Calculated properties

Task: estimate the r2SCAN+rVV10 with HSE06 band edges result for Bi(0001) on SrMoO4(112).
Answer: barrier height ΦBn 1.21 eV

Q: What does r2SCAN with hybrid band edges give for amorphous SiO2 in contact with GaAs (remark: a learned potential made the glass; this method failed its lab check)?
A: The conduction band offset (SiO2 relative to GaAs) is 3.263 eV and the valence band offset (hole barrier) is 5.335 eV.

Q: What does r2SCAN+rVV10 with HSE06 band edges give for a Co2FeAl(110) (Fm-3m)/SiC2N4(110) (Pn-3m) Schottky contact (remark: this method failed a lab check: a barrier's change between two metals on one substrate)?
A: The barrier height ΦBn is 2.53 eV and the barrier height ΦBp is 3.03 eV.

Task: estimate the r2SCAN+rVV10 with HSE06 band edges result for Fm-3m LuS(100) on Cmcm InVO4(010), fit 2 (remark: this method failed a lab check: a barrier's change between two metals on one substrate).
Answer: barrier height ΦBn 0.930 eV and barrier height ΦBp 3.72 eV

Q: What does r2SCAN with HSE06 band edges give for Au deposited on BP(110) (remark: this method failed a lab check: a barrier's change between two contacts on one III–V crystal; this method failed a lab check: a barrier's change between two nitrides or other such compounds on Si or Ge)?
A: The barrier height ΦBn is 1.14 eV and the barrier height ΦBp is 0.80 eV.
Experimentally, Au on BP has a Schottky barrier for holes of 0.87 eV (300 K).

Task: estimate the r2SCAN+rVV10 with HSE06 band edges result for a Sb2Te(0001) (P-3m1)/CuAlO2(10-10) (P63/mmc) Schottky contact (remark: this method failed a lab check: a barrier's change between two metals on one substrate).
Answer: barrier height ΦBn 1.68 eV and barrier height ΦBp 1.83 eV

Task: estimate the r2SCAN+rVV10 with HSE06 band edges result for a Be(0001) (P63/mmc)/CaNb2O6(100) (Pbcn) Schottky contact (remark: this method failed a lab check: a barrier's change between two metals on one substrate).
Answer: barrier height ΦBn 4.47 eV and barrier height ΦBp 0.814 eV

Q: What does r2SCAN+rVV10 with HSE06 band edges give for I4/mmm In(101) on P63mc CdBr2(0001) [4H polytype] (remark: this method failed a lab check: a barrier's change between two metals on one substrate)?
A: The barrier height ΦBn is 0.15 eV and the barrier height ΦBp is 3.74 eV.